DFT results

We ran r2SCAN on Mg2Zn5 in Ibam and found that its states at the Fermi level per eV per atom of its element (Zn 3d) is 0.005. We ran r2SCAN+rVV10 on LiPbBrCl₂ in Cmcm and found that its energy above hull is 52 meV/atom, its cohesive energy is 3.33 eV/atom, its density is 4.74 g/cm³ and its formation energy with spin-orbit coupling is -1.503 eV/atom. We ran r2SCAN on SrYB₁₂ in P4/mmm and found that its field gradient Vzz (Sr) is 0.24 ×10²¹ V/m², its field gradient's asymmetry (Sr) is 0.00, its quadrupole coupling size (Sr) is 1.76 MHz, its highest NQR line (Sr) is 0.294 MHz, its field gradient Vzz (Y) is -0.18 ×10²¹ V/m² and its field gradient's asymmetry (Y) is 0.00. We ran SevenNet-0 (machine-learned potential) on In₆P₄SbAs in Cm ((010)-plane biaxial strain: +3%) and found that its volume is 29.5 Å³ per atom. When the interface of Sr₀.₅Ba₀.₅TiO₃ with PbGe₀.₇₅Hf₀.₂₅O₃ (substrate: KSbO₃(001)) is calculated with a dielectric-dependent hybrid + SOC (remark: this method failed a lab check: barrier for electrons), the electron barrier from the first layer into the second is 0.281 eV. We ran r2SCAN+rVV10 with HSE06 band edges on a P_S center in hafnium trisulfide in Cmcm (8g (0.2, 0.91, 0.25), in the defect's most favourable growth limit) (remark: further charges may be stable) and found that its formation energy with Fermi level at valence band top (charge +3) is 1.05 eV, its formation energy with Fermi level at valence band top (charge +2) is 1.32 eV, its formation energy with Fermi level at valence band top (charge +1) is 1.48 eV, its formation energy with Fermi level at valence band top (charge 0) is 2.15 eV and its formation energy with Fermi level at valence band top (charge -1) is 3.28 eV. When KCrF₄ in Cmcm is calculated with r2SCAN+U, the electron mass (along a) is 0.77 m_e and the electron mass (along c) is 1.1 m_e. When SrCuAsF in P4/nmm is calculated with r2SCAN, the theoretical band gap is 0.00 eV. We ran r2SCAN shifted to the HSE06 gap on CsRbPdF₄ in Pmmm and found that its refractive index at long wavelengths is 1.52, its electronic permittivity is 2.31, its refractive index at 589 nm is 1.53, its birefringence at long wavelengths is 0.028, its birefringence at 589 nm is 0.030 and its Abbe number is 52. When a (100)-oriented Nb₂(PO₄)₃ surface in C2/c (terminated by O over PO) is calculated with r2SCAN, the surface energy is 0.84 J/m². When YTiO₃ in Cc is calculated with r2SCAN+U, the electrons per atom (filled shells, Y 4d) is 1.2, the band centre from the valence band top (filled shells, Y 4d) is -5.46 eV, the electrons per atom (filled shells, Ti 3d) is 2.1, the band centre from the valence band top (filled shells, Ti 3d) is -3.94 eV, the electrons per atom (filled shells, O 2p) is 4.9 and the band centre from the valence band top (filled shells, O 2p) is -5.03 eV. When Ba₂MnSe₃ in Cmcm is calculated with r2SCAN+rVV10, the electron density of states mass is 0.58 m_e, the effective density of conduction states at 300 K is 1.1e+19 per cm³, the distance to the next conduction band of its spin is 0.33 eV, the hole mass is 3.8 m_e, the hole density of states mass is 5.6 m_e and the effective density of valence states at 300 K is 3.3e+20 per cm³.